Calculated properties

When CaH2P2O7 (C2/c, No. 15) is calculated with r²SCAN, the volume of the conventional unit cell is 573.6 Å³, the number of formula units Z is 4 and the volume per atom is 11.95 Å³.

When Y2ScGaC (P4/mmm) is calculated with r²SCAN, the volume of the conventional unit cell is 106.0 Å³ and the number of atoms in the cell is 5.

We ran r²SCAN on Cr2Pu5S12 (C2/m, No. 12) and found that its volume of the conventional unit cell (38 atoms) is 859.2 Å³.

When KMoO(PO4)Cl (P4/nmm, No. 129) is calculated with r²SCAN+U, the volume of the conventional unit cell is 306.7 Å³ and the number of atoms in the cell is 18.

We ran PET-OMat-S+D3(BJ) (machine-learned potential) on SrI2 (Pbca) and found that its volume of the conventional unit cell (24 atoms) is 976.9 Å³.

We ran rev-vdW-DF2 on BiSbSeTe2 (C2/m, No. 12) and found that its volume of the conventional unit cell (Z = 4) is 637.4 Å³.

We ran GGA-PBEsol on AlTaO4 (Cmc2_1, No. 36) and found that its volume of the conventional unit cell is 284.8 Å³, its number of formula units Z is 4 and its volume per atom is 11.87 Å³.

We ran r²SCAN+rVV10 on AgBiRuO4 (Pmna, No. 53) and found that its volume of the conventional unit cell is 404.0 Å³ and its number of atoms in the cell is 28.

We ran EAM (force field) on Co3NiPt4 (P1) and found that its volume of the conventional unit cell is 102.5 Å³ and its number of atoms in the cell is 8.

We ran r²SCAN on Ba2RhSbO6 (Fm-3m, No. 225) and found that its volume of the conventional unit cell (Z = 4) is 537.2 Å³ and its volume per atom is 13.43 Å³.

When LaMgRu (C2/m) is calculated with r²SCAN, the volume of the conventional unit cell (Z = 4) is 278.4 Å³.

We ran r²SCAN+D3(BJ) on CS2 (Pa-3, No. 205) and found that its volume of the conventional unit cell is 315.1 Å³, its number of atoms in the cell is 12 and its volume per atom is 26.26 Å³.

When Hg4CdS5 (I-4m2, No. 119) is calculated with LDA, the volume of the conventional unit cell is 494.1 Å³ and the number of formula units Z is 2.

We ran optB88-vdW on Rb3WO3F3 (R3, No. 146) and found that its volume of the conventional unit cell (hexagonal axes) is 569.4 Å³ and its number of atoms in the cell is 30.

When Sc3BN4 (Imm2, No. 44) is calculated with GGA-PBEsol, the volume of the conventional unit cell is 193.8 Å³, the number of formula units Z is 2 and the volume per atom is 12.11 Å³.

When GaAl2B2P5 (R3m, No. 160) is calculated with PET-MAD-S 1.6 (machine-learned potential), the volume of the conventional unit cell (hexagonal axes) is 503.4 Å³, the number of formula units Z is 3 and the volume per atom is 16.78 Å³.